{"formula": "HfMo2N2V", "sg": "No. 38", "xc": "DFT-HSE06", "volume of the conventional unit cell (Z = 2) [Å³]": 148.6, "volume per atom [Å³]": 12.38}
{"formula": "FO2SeTl", "sg": "No. 11", "xc": "r2SCAN+rVV10", "unit cell volume (Z = 2) [Å³]": 188.3}
{"formula": "MgSnS2", "sg": "P4/mmm", "xc": "DFT-PBE", "unit cell volume [Å³]": 87.13, "number of atoms in the cell": 4, "volume per atom [Å³]": 21.78}
{"formula": "Sr2ScTaO6", "sg": "P21/c", "xc": "DFT-r2SCAN", "volume of the conventional unit cell (20 atoms) [Å³]": 262.0}